{"compound": "CuSrP", "space_group": "P6_3/mmc, No. 194", "method": "G0W0@r²SCAN", "G0W0 electron lifetime at 2 eV [fs]": 10.7, "electron inelastic mean free path λ at 2 eV in the G0W0 approximation [nm]": 5.5, "electron inelastic mean free path λ at 5 eV in the G0W0 approximation [nm]": 1.9, "inelastic lifetime τ of 2 eV holes in the G0W0 approximation [fs]": 10.8, "inelastic mean free path (IMFP) of 2 eV holes from G₀W₀ [nm]": 3.5}
{"compound": "HfTi3N", "space_group": "Pmn21", "method": "G0W0@r²SCAN", "G0W0 electron lifetime at 2 eV [fs]": 3.7, "electron inelastic mean free path λ at 2 eV in the G0W0 approximation [nm]": 0.6, "electron inelastic mean free path λ at 5 eV in the G0W0 approximation [nm]": 0.2, "inelastic lifetime τ of 2 eV holes in the G0W0 approximation [fs]": 2.4, "inelastic mean free path (IMFP) of 2 eV holes from G₀W₀ [nm]": 0.5}
{"compound": "Pd4S", "space_group": "P-421c", "method": "G0W0@r²SCAN", "G0W0 electron lifetime at 2 eV [fs]": 7.6, "electron inelastic mean free path λ at 2 eV in the G0W0 approximation [nm]": 3.4, "electron inelastic mean free path λ at 5 eV in the G0W0 approximation [nm]": 1.3, "inelastic lifetime τ of 2 eV holes in the G0W0 approximation [fs]": 2.3, "inelastic mean free path (IMFP) of 2 eV holes from G₀W₀ [nm]": 0.3}
{"compound": "alpha-molybdenum disilicide", "method": "G0W0@r²SCAN", "G0W0 electron lifetime at 2 eV [fs]": 21.7, "electron inelastic mean free path λ at 2 eV in the G0W0 approximation [nm]": 12.6, "electron inelastic mean free path λ at 5 eV in the G0W0 approximation [nm]": 3.3, "inelastic lifetime τ of 2 eV holes in the G0W0 approximation [fs]": 20.8, "inelastic mean free path (IMFP) of 2 eV holes from G₀W₀ [nm]": 8.13}